{"compound": "Fe11B3(111) slab", "space_group": "Fm-3m, cubic", "method": "RPBE", "remark": "on (111), next to Fe", "Ea(N2(g) dissociative adsorption, RPBE) [eV]": 0.26, "dissociation barrier of adsorbed N2 (RPBE) [eV]": 0.63, "ETS for N2 dissociation in RPBE [eV]": 0.26, "RPBE energy of N2 fragments coadsorbed on neighboring sites [eV]": -1.22}